First-principles data

At the r2SCAN+U level, Al2 Cu3 O12 Os2 Sr1 (Pn$\bar{3}$, #201) shows a largest atom-resolved magnetic moment of 1.29 Bohr magnetons, a magnetic polarization J of 0.18 T and an E(lowest non-FM order) − E(FM) of -164.3 meV per magnetic atom.

According to r²SCAN, Co2 Cu1 In1 Ni1 Ti3 (Pmm2, #25) (remark: the magnetic order is undecided) has a largest atom-resolved magnetic moment of 1.45 Bohr magnetons, a magnetic polarization J of 0.00 T, an unsigned degree of spin polarisation at E$_{F}$ of 0.00 % and an E(lowest non-FM order) − E(FM) of -3 meV per magnetic atom.